Computed values

Formula, Symmetry, Method, Remark, Result
Ga2MnO5, Cmcm, PBE+U, -, volume of the conventional unit cell (Z = 4) 358.4 Å³
NbFe4, I4/mmm, HISS, doubtful: it relaxed to a cell whose proportions differ from the given one's by over 8%, volume of the unit cell 143.0 Å³; number of formula units Z 2
Zn3SO2, Cmc21, PET-OMat-S (machine-learned potential), -, unit cell volume 350.2 Å³; number of atoms in the cell 24
P8S9, R-3m, r2SCAN+D3(BJ), -, "cell volume (hexagonal axes, Z = 3) 928.1 Å³"
famatinite InGa3As4, -, vdW-DF3-opt2, -, unit cell volume 393.3 Å³; number of atoms in the cell 16
NbAu, P21/m, PBEsol, -, unit cell volume 68.73 Å³; number of formula units Z 2
NaBaNb2O6, P4/mmm, r2SCAN, -, unit cell volume 130.9 Å³; number of formula units Z 1
NaAgO2, C2/c, r2SCAN, -, unit cell volume (Z = 4) 199.0 Å³; volume per atom 12.44 Å³
SnGe3O8, Pmmm, PET-MAD-S 1.6 (machine-learned potential), -, unit cell volume 120.5 Å³; number of formula units Z 1; volume per atom 10.04 Å³
YScSnI2, P2/m, r2SCAN, -, cell volume (Z = 2) 345.4 Å³; volume per atom 34.54 Å³
Cu8Ru, I4/mmm, HISS, -, cell volume 218.7 Å³; number of formula units Z 2
ScBeB, P63/mmc, r2SCAN, -, volume of the unit cell (Z = 2) 69.72 Å³; volume per atom 11.62 Å³